Simulation summary

Formula & Space group & Method & Isochoric heat capacity (50 K) [J/(mol K)] & Isochoric heat capacity (100 K) [J/(mol K)] & Isochoric heat capacity (200 K) [J/(mol K)] & Isochoric heat capacity (298 K) [J/(mol K)] & Isochoric heat capacity (600 K) [J/(mol K)] & Isochoric heat capacity (1000 K) [J/(mol K)] \\
\hline
Fe$_2$Ge$_2$Y & I4/mmm, #139 & r²SCAN & 30.0 & 74.5 & 107.5 & 116.5 & 122.5 & 124.0 \\
Mg$_3$Mn$_2$O$_8$ & Cmce, #64 & r2SCAN+U & 18 & 79 & 181 & 235 & 295 & 313 \\
As$_2$NaPb$_2$Rb & P3m1, #156 & r2SCAN+rVV10 & 78.6 & 120.6 & 141.0 & 145.8 & 148.8 & 149.4 \\
MnFe3Te4 & Cm & r²SCAN & 80.8 & 144.0 & 182.4 & 191.2 & 197.6 & 198.4 \\
orthorhombic GaLuO$_3$ & - & r²SCAN & 15.0 & 39.5 & 77.5 & 97.0 & 116.5 & 121.5 \\
double perovskite Ca$_2$CoO$_6$Te & - & r2SCAN+U & 24 & 78 & 155 & 194 & 232 & 243 \\
SrCu2O4 & I41/a & r²SCAN & 18.9 & 55.3 & 105.7 & 133.7 & 161.7 & 170.1 \\
Bi$_2$Ca$_2$CsRb & P4mm, #99 & r2SCAN+rVV10 & 91.8 & 126.0 & 142.8 & 146.4 & 148.8 & 149.4 \\